First-principles data

Calculations on tetragonal FeCoZnGe (I-4m2, no. 119) with r²SCAN yield a Fe 3d electron count per atom (filled states) of 7.0, an iron 3d band centre (filled states only, Fermi level at zero) of -2.68 eV, a Co 3d electron count per atom (filled states) of 8.1, a cobalt 3d band centre (filled states only, Fermi level at zero) of -1.90 eV, a Zn 3d electron count per atom (filled states) of 9.9 and a zinc 3d band centre (filled states only, Fermi level at zero) of -7.97 eV.